Y2NiAg (P4/mmm) by DFT-r2SCAN => density of states at the Fermi level 0.77 per eV per atom
CsHgAsS3 (P21/c) by r²SCAN with spin–orbit coupling => spin splitting ΔE<sub>VB</sub> 0.00 meV, spin-splitting coefficient α<sub>VB</sub> 0.00 eV Å, SOC-induced conduction-band spin splitting 0.00 meV, spin-splitting parameter α of the conduction band 0.00 eV Å
BiInAl2Se6 (C2/c) by r²SCAN+rVV10 => energy above hull (E<sub>hull</sub>) 56 meV per atom, cohesive energy E<sub>c</sub> 3.62 eV per atom, density ρ 5.38 g/cm³, energy of formation including the spin-orbit interaction -0.695 eV per atom
K4CaNp3O12 (Im-3m) by DFT-r2SCAN => Pugh ratio (K/G) 1.87, v<sub>l</sub> 5.57 km s⁻¹, transverse elastic wave velocity v<sub>t</sub> 3.11 km s⁻¹, mean acoustic wave velocity 3.46 km s⁻¹, Debye temperature 413 K, minimal lattice thermal conductivity (k<sub>min</sub>) 1.1 W/(m·K)
ordered Mg<sub>0.5</sub>Zn<sub>0.5</sub>Te (P-4m2, no. 115), self-trapped hole (STH) by r²SCAN+rVV10 (remark: no self-trapped carrier was found) => self-trapping energy 0.00 eV
KNiPb<sub>4</sub> (I4/mcm, no. 140) by DFT-r2SCAN => average volume per atom 31.0 Å3/atom
CaSiO<sub>3</sub> (C2/m, no. 12) by DFT-r2SCAN => average Bader volume per Ca atom 12.0 Å³, average Bader volume per Si atom 2.8 Å³, average Bader volume per O atom 15.3 Å³
KLiSi<sub>2</sub>O<sub>5</sub> (P2<sub>1</sub>, no. 4) by DFT-HSE06 => ΔE<sub>f</sub> -2.69 eV per atom
MnV3Se8 (P-3m1) by rVV10 => ΔE<sub>f</sub> -0.57 eV per atom
B2 FeRh (Pm-3m, no. 221), dilute limit of Se doping by DFT-r2SCAN (remark: it replaces Fe; with a chemical potential of -0.46 eV for the replaced atom) => solution energy relative to the elemental solute 0.83 eV
La<sub>5</sub>Ge<sub>6</sub> (Cmmm, no. 65), Ge hopping between interstitial positions, path: the easiest by r²SCAN on a learned potential's paths => migration energy ΔE<sub>m</sub> 0.21 eV
ZrSn<sub>2</sub>S<sub>6</sub> (P-31m, no. 162), free-standing 2D crystal, layer count 1 by evGW0@PBEsol => theoretical minimum vertical band gap 2.905 eV
TiAu4Al (C2/m) by DFT-r2SCAN => imaginary part of the dielectric constant due to interband transitions at 3 eV 21, imaginary part of the dielectric constant due to interband transitions at 5 eV 9.1
Na2LiScBr6 (R3) by r²SCAN+rVV10 => energy separation ΔE to the next valence band 0.00 eV
HP-CsB<sub>5</sub>O<sub>8</sub> by DFT-r2SCAN => m<sub>h</sub>* along c 5.0 mₑ, m<sub>h</sub>* along a 6.5 mₑ, hole effective mass along b 7.4 mₑ
Ba<sub>2</sub>RhTaO<sub>6</sub> (P6<sub>3</sub>/mmc, no. 194) by DFT-r2SCAN => root-mean-square displacement of barium along the c axis at 298 K 0.086 Å, rms displacement of Ba perpendicular to c at 298 K 0.078 Å, root-mean-square displacement of rhodium along the c axis at 298 K 0.050 Å, rms displacement of Rh perpendicular to c at 298 K 0.053 Å, root-mean-square displacement of tantalum along the c axis at 298 K 0.052 Å, rms displacement of Ta perpendicular to c at 298 K 0.053 Å